Calculated properties

When LuPdSn (#189) is calculated with r²SCAN, the unit cell volume (9 atoms) is 187.4 Å³ and the volume per atom is 20.82 Å³.